Calculated properties

TlBaMnBr5 (C2/c, monoclinic) by r2SCAN+U+rVV10 => unit cell volume (Z = 4) 1229 Å³
NaAlTiSe4 (I-4) by optB88-vdW => unit cell volume (Z = 2) 399.5 Å³
Co4Ge3As (R3, rhombohedral) by r2SCAN => unit cell volume (hexagonal axes) 294.7 Å³, number of formula units Z 3, volume per atom 12.28 Å³
Pb2MgSSe2 (Imm2, orthorhombic) by optB88-vdW => unit cell volume 316.0 Å³, number of atoms in the cell 12
BaGaSiH (P63/mmc, hexagonal) by r2SCAN => unit cell volume 332.6 Å³, number of formula units Z 4
Cu6Sn5 (C2/c, monoclinic) by HSE06+D3 => unit cell volume (Z = 4) 741.4 Å³
ordered Sr0.5Ca0.5Mg2O3 (C2/m, monoclinic) by mBEEF => unit cell volume (24 atoms) 285.4 Å³
La3AlTe6 (P21212, orthorhombic) by r2SCAN => unit cell volume (Z = 4) 1312 Å³
Na2BiPO6 (R-3, rhombohedral) by PBEsol => unit cell volume (hexagonal axes, Z = 3) 320.4 Å³, volume per atom 10.68 Å³
Ni2FeO2(BO3) ludwigite by r2SCAN => unit cell volume (36 atoms) 335.5 Å³
CuGaO2 (R3m, rhombohedral) by PBE => unit cell volume (hexagonal axes, 12 atoms) 150.6 Å³
Sr2TiSnO6 (P4mm, tetragonal) by MACE-MPA-0 (machine-learned potential) => unit cell volume 131.4 Å³, number of atoms in the cell 10